Calculated properties

Al₂O₃ (100) (C2/m)/TiO₂ (100) (P4₂/mnm) interface by r²SCAN+rVV10 → work of separation 0.812 J m⁻², shortest nearest-neighbor distance across the interface 1.85 Å, dipole potential step across the interface -0.527 eV
BeO (112̄0) (P6₃mc)/SiC (110) (F4̄3m) interface by r²SCAN+rVV10 → work of separation 1.39 J m⁻², shortest nearest-neighbor distance across the interface 1.70 Å, dipole potential step across the interface -1.41 eV
MnO (100) (Fm3̄m)/Cu₂HgSiTe₄ (001) (I4̄2m) interface by r²SCAN+rVV10 → work of separation 0.68 J m⁻², shortest nearest-neighbor distance across the interface 2.04 Å, dipole potential step across the interface -0.67 eV
NbIr₃ (110) (Pm3̄m)/MgTe₂ (110) (Pa3̄) interface by r²SCAN+rVV10 (remark: this method failed a lab check: work of separation) → work of separation 3.01 J m⁻²
YSi (111) (Cmcm)/Bi₂MoO₆ (110) (Pca2₁) interface by r²SCAN+rVV10 (remark: this method failed a lab check: work of separation) → work of separation 2.05 J m⁻²
Si₂N₂O (110) (Cmc2₁)/Ba₂ZrS₄ (001) (I4/mmm) interface by r²SCAN+rVV10 → work of separation 2.00 J m⁻², shortest nearest-neighbor distance across the interface 2.12 Å, dipole potential step across the interface 2.19 eV
P-31c Ti3O(0001) on P-3m1 Mg3Sb2(10-11), fit 2 by r²SCAN+rVV10 (remark: this method failed a lab check: work of separation) → work of separation 2.13 J m⁻²
Ta₃B₂ (100) (P4/mbm)/Sr₂ZnN₂ (110) (I4/mmm) interface by r²SCAN+rVV10 (remark: this method failed a lab check: work of separation) → work of separation 2.59 J m⁻²
CaGa₂As₂ (202̄5) (R3̄m)/InSe (0001) (R3m) interface by r²SCAN+rVV10 → work of separation 0.28 J m⁻², shortest nearest-neighbor distance across the interface 2.64 Å
film of Co (0001) on HfSiO₄ (100) by r²SCAN+rVV10 (remark: this method failed a lab check: a work of adhesion's change between two substrates) → work of separation 1.01 J m⁻², Wad (capped at 2γ_metal) 1.01 J m⁻², wetting angle 127 degrees
CoAl (110) (Pm3̄m)/AlGaN₂ (100) (Pmc2₁) [wurtzite (11-20)] interface by r²SCAN+rVV10 (remark: this method failed a lab check: work of separation) → work of separation 2.00 J m⁻²
film of Sc (0001) on C-terminated Ti₃AlC (001) by r²SCAN+rVV10 → work of separation 3.31 J m⁻², Wad (capped at 2γ_metal) 3.00 J m⁻², wetting angle 0 degrees, metal–substrate distance 2.09 Å
LaS (100) (Fm3̄m)/SrSi₆N₈ (100) (Imm2) interface by r²SCAN+rVV10 (remark: this method failed a lab check: work of separation) → work of separation 1.77 J m⁻²
Hf(0001) on W-ended WC(0001) (tungsten carbide structure) by r²SCAN+rVV10 (remark: this method failed its lab check) → work of separation 4.57 J m⁻², Wad (capped at 2γ_metal) 4.33 J m⁻², wetting angle 0 degrees
TmAu (110) (Pm3̄m)/BAs (110) (F4̄3m) interface by r²SCAN+rVV10 (remark: this method failed a lab check: work of separation) → work of separation 2.34 J m⁻²
MgO (100) (Fm3̄m)/LaOBr (001) (P4/nmm) interface by r²SCAN+rVV10 → work of separation 0.29 J m⁻², shortest nearest-neighbor distance across the interface 3.06 Å, dipole potential step across the interface 0.21 eV